Calculated properties

rhombohedral terbium aluminium borate (TbAl3(BO3)4) in R32 | r2SCAN shifted to the HSE06 gap (remark: 4f levels left out) | direct absorption edge (α = 1 μm⁻¹) 7.50 eV | theoretical absorption threshold measured from the band-gap energy 0.07 eV | direct absorption edge (α = 10 μm⁻¹) 8.17 eV | direct optical absorption coefficient α at λ = 589 nm 0.00 per μm | ideal solar cell efficiency for a 0.5 μm thick absorber with direct absorption only 0.0 %
C5H9N9 in P21/m | r2SCAN+rVV10 shifted to the HSE06 gap | direct absorption edge (α = 1 μm⁻¹) 4.57 eV | theoretical absorption threshold measured from the band-gap energy 0.20 eV | direct absorption edge (α = 10 μm⁻¹) 4.63 eV | direct optical absorption coefficient α at λ = 589 nm 0.00 per μm | ideal solar cell efficiency for a 0.5 μm thick absorber with direct absorption only 0.0 %
monoclinic Pb2LiIO6 in C2/m | r2SCAN shifted to the HSE06 gap + spin-orbit coupling | direct absorption edge (α = 1 μm⁻¹) 3.98 eV | theoretical absorption threshold measured from the band-gap energy 0.03 eV | direct absorption edge (α = 10 μm⁻¹) 4.44 eV | direct optical absorption coefficient α at λ = 589 nm 0.00 per μm | ideal solar cell efficiency for a 0.5 μm thick absorber with direct absorption only 0.0 %
Ca7SCl12 in R-3 | r2SCAN+rVV10 shifted to the HSE06 gap | direct absorption edge (α = 1 μm⁻¹) 6.10 eV | theoretical absorption threshold measured from the band-gap energy 0.03 eV | direct absorption edge (α = 10 μm⁻¹) 6.25 eV | direct optical absorption coefficient α at λ = 589 nm 0.00 per μm | ideal solar cell efficiency for a 0.5 μm thick absorber with direct absorption only 0.0 %
Bi2MgZrO6 in R3 | r2SCAN shifted to the HSE06 gap | direct absorption edge (α = 1 μm⁻¹) 4.34 eV | theoretical absorption threshold measured from the band-gap energy 0.07 eV | direct absorption edge (α = 10 μm⁻¹) 4.44 eV | direct optical absorption coefficient α at λ = 589 nm 0.00 per μm | ideal solar cell efficiency for a 0.5 μm thick absorber with direct absorption only 0.0 %
monoclinic SbPF6 in Pm | r2SCAN+rVV10 shifted to the HSE06 gap | direct absorption edge (α = 1 μm⁻¹) 6.47 eV | theoretical absorption threshold measured from the band-gap energy 0.31 eV | direct absorption edge (α = 10 μm⁻¹) 6.61 eV | direct optical absorption coefficient α at λ = 589 nm 0.00 per μm | ideal solar cell efficiency for a 0.5 μm thick absorber with direct absorption only 0.0 %
Ca2Mn(BO3)2 in C2/m | r2SCAN+U shifted to the HSE06 gap | direct absorption edge (α = 1 μm⁻¹) 5.44 eV | theoretical absorption threshold measured from the band-gap energy 0.82 eV | direct absorption edge (α = 10 μm⁻¹) 6.55 eV | direct optical absorption coefficient α at λ = 589 nm 0.00 per μm | ideal solar cell efficiency for a 0.5 μm thick absorber with direct absorption only 0.0 %
GaAsS4 in P21/c | r2SCAN+rVV10 shifted to the HSE06 gap | direct absorption edge (α = 1 μm⁻¹) 3.20 eV | theoretical absorption threshold measured from the band-gap energy 0.41 eV | direct absorption edge (α = 10 μm⁻¹) 3.50 eV | direct optical absorption coefficient α at λ = 589 nm 0.00 per μm | ideal solar cell efficiency for a 0.5 μm thick absorber with direct absorption only 2.9 %